When LaIBrF [R3m, rhombohedral] is calculated with r²SCAN+rVV10, the layer strain upon isolation from the bulk is 0.0 %, the bulk interlayer spacing is 7.43 angstrom and the closest interlayer contact distance is 4.07 angstrom.